r2SCAN meta-GGA run on HfZn₂ [P6₃/mmc] finished: width of hyperbolic range = 0.00 eV, mean interband ε2 from 800 to 2500 nm = 38